Computed values

1. Li2AgPSe2S2 (Fmm2): r²SCAN+D4 volume of the unit cell (Z = 4) 676.1 Å³
2. Li$_2$NiGeO$_4$ (P2/c): DFT (r2SCAN) volume of the unit cell 138.7 Å³, number of atoms in the cell 16
3. rubidium sodium zinc oxide (RbNaZnO$_2$) (C2/c): DFT-PBEsol volume of the unit cell (Z = 4) 312.0 Å³
4. barium mercury telluride (BaHgTe$_2$) (I4/mcm): r²SCAN+rVV10 volume of the unit cell (Z = 4) 612.5 Å³, volume per atom 38.28 Å³
5. HgMg3S2Se2 (Amm2): DFT-PBEsol volume of the unit cell (16 atoms) 399.1 Å³, volume per atom 24.94 Å³
6. ZrNbRu4InSn (P4/mmm): r²SCAN+rVV10 volume of the unit cell 129.3 Å³, number of atoms in the cell 8
7. cesium manganese arsenide (CsMnAs) (P4/nmm): r²SCAN+D3(BJ) (remark: not the ground state; doubtful: it relaxed to a cell whose proportions differ from the given one's by over 8%) volume of the unit cell 237.8 Å³, number of formula units Z 2, volume per atom 39.63 Å³
8. ZrPSe (Immm): DFT (r2SCAN) volume of the unit cell 232.7 Å³, number of formula units Z 4
9. V$_4$CN$_3$ (P6$_3$/mmc): DFT (r2SCAN) volume of the unit cell 137.6 Å³, number of atoms in the cell 16
10. zinc aluminum silicide (ZnAl$_2$Si$_2$) (Cmcm): DFT (r2SCAN) volume of the unit cell (80 atoms) 1414 Å³
11. LiHfNO (P$\bar{6}$m2): rMS-RPBEl volume of the unit cell (4 atoms) 47.85 Å³
12. Cd11Zn4ZrTe16 (I-42m): r²SCAN+rVV10 volume of the unit cell (64 atoms) 2117 Å³
13. phenakite-type lithium molybdate: BEEF-vdW volume of the unit cell (hexagonal axes, 126 atoms) 1784 Å³, volume per atom 14.16 Å³
14. chalcopyrite-type CuPN$_2$: DFT (r2SCAN) volume of the unit cell (Z = 4) 152.6 Å³, volume per atom 9.537 Å³
15. Nb-Cd compound NbCd$_3$ (Pm$\bar{3}$m): HISS volume of the unit cell 77.67 Å³, number of atoms in the cell 4, volume per atom 19.42 Å³
16. YGaN2 (P-4m2): DFT-PBEsol volume of the unit cell 57.74 Å³, number of formula units Z 1
17. cesium manganese oxide (CsMn$_4$O$_8$) (I4/m): PBE+U volume of the unit cell (Z = 2) 311.0 Å³, volume per atom 11.96 Å³
18. barium lutetium silver telluride (BaLuAgTe$_3$) (Cmcm): r²SCAN+rVV10 volume of the unit cell (Z = 4) 751.2 Å³
19. rock-salt potassium hydride: PET-OMat-S (machine-learned potential) volume of the unit cell (Z = 4) 185.4 Å³, volume per atom 23.17 Å³
20. Ti3ZnO (Pm-3m): DFT (r2SCAN) volume of the unit cell (5 atoms) 68.35 Å³, volume per atom 13.67 Å³
21. LaWN3 (Pna21): DFT (r2SCAN) volume of the unit cell 259.2 Å³, number of atoms in the cell 20
22. potassium magnesium iron fluoride (K$_2$MgFeF$_6$) (C2/m): PET-OMat-S+D3(BJ) (machine-learned potential) volume of the unit cell 275.6 Å³, number of atoms in the cell 20, volume per atom 13.78 Å³
23. Zr-Zn-Al compound Zr$_2$Zn$_3$Al (Pmm2): DFT (r2SCAN) volume of the unit cell (6 atoms) 103.3 Å³, volume per atom 17.22 Å³
24. magnesium chromate (C2/m): r²SCAN+rVV10 volume of the unit cell (Z = 8) 586.1 Å³, volume per atom 12.21 Å³